First-principles data

Sc₂TaC₂ in P3m1 was studied in r²SCAN, where its formation energy equals -0.57 eV per atom. SrCoPuO5 in C2/c was studied in r²SCAN+U, where its formation energy equals -2.49 eV per atom. Within r²SCAN, AgAlSO₅ in C2/c is found to have a formation energy of -1.72 eV per atom. HfSn₄Se₁₀ in P3̄m1 was studied in optB88-vdW (remark: doubtful: it includes the strain energy of another functional's geometry), where its formation energy equals -0.55 eV per atom. Within B3LYP, Tl₂CdSnSe₄ in I4̄2m is found to have a formation energy of -0.55 eV per atom. Sr₃ZnGe₂ in Pnma was studied in r²SCAN, where its formation energy equals -0.59 eV per atom. SrAlPd2Ga in I-4m2 was studied in r²SCAN+rVV10, where its formation energy equals -0.71 eV per atom. Within r²SCAN, Ti₃C₂P in P6₃/mmc is found to have a formation energy of -1.09 eV per atom. Nb7B2 in Cmmm was studied in r²SCAN, where its formation energy equals -0.36 eV per atom. Within MACE-MPA-0 (machine-learned potential), Ag₇Al in Fmmm is found to have a formation energy of -0.03 eV per atom. Within GGA-PBEsol, chalcopyrite AgInSe₂ is found to have a formation energy of -0.37 eV per atom. As measured, AgInSe2 (I-42d) has a formation enthalpy of -241.8 kJ/mol. Within GGA-PBEsol, Ti2V2Au in I4/mmm is found to have a formation energy of -0.22 eV per atom. Within PET-MAD-S 1.6 (machine-learned potential), Cd₂SnGeN₄ in I4̄ is found to have a formation energy of -0.01 eV per atom. ZnGa6Hf8N8S2Br4 in P-3 was studied in r²SCAN+rVV10, where its formation energy equals -1.44 eV per atom. B₈O in C2/m was studied in r²SCAN, where its formation energy equals -0.56 eV per atom. ThS2Cl2 in C2/m was studied in r²SCAN+rVV10, where its formation energy equals -1.95 eV per atom. Bi₂ZnF₈ in C2/m was studied in r²SCAN, where its formation energy equals -2.58 eV per atom. Within r²SCAN, Sc₄NiCu₂Al in R3̄m is found to have a formation energy of -0.37 eV per atom. Ga₂Al₃BAs₆ in Cm was studied in PET-OMAD-S (machine-learned potential), where its formation energy equals -0.23 eV per atom. BiPd₃O₆ in Cmmm was studied in r²SCAN, where its formation energy equals -0.71 eV per atom. Within r²SCAN+U, NaCrAs₂O₇ in C2 is found to have a formation energy of -1.79 eV per atom. Li₂BaZrO₄ in I4̄2m was studied in RPA@r²SCAN, where its formation energy equals -2.86 eV per atom. Ir₂B in Pmmn (no spin) was studied in r²SCAN+rVV10, where its formation energy equals -0.09 eV per atom. Co₄NiPt₃ in I4/mmm was studied in r²SCAN, where its formation energy equals -0.10 eV per atom. Within r²SCAN, Sc₄CoAs in Pnma is found to have a formation energy of -0.62 eV per atom. Within r²SCAN+U, a randomly substituted solid solution of Rh₁.₅Fe₀.₅O₃ in R3̄c is found to have a formation energy of -1.14 eV per atom. Ba₆Ag₃N in P2₁/c was studied in r²SCAN, where its formation energy equals -0.28 eV per atom. Within r²SCAN, RuPdAs in F-43m is found to have a formation energy of -0.23 eV per atom. Hf₂TiS₄Se₂ in Cm was studied in rev-vdW-DF2, where its formation energy equals -1.50 eV per atom. Sc₂Al₃BN₆ in R3 was studied in PET-OMat-S (machine-learned potential), where its formation energy equals -1.33 eV per atom. Within HSE06+D3(BJ), BiP₅ in Cm (remark: doubtful: it includes the strain energy of another functional's geometry) is found to have a formation energy of 0.13 eV per atom. MgNiF₆ in R3̄ was studied in r²SCAN+U+rVV10, where its formation energy equals -2.41 eV per atom.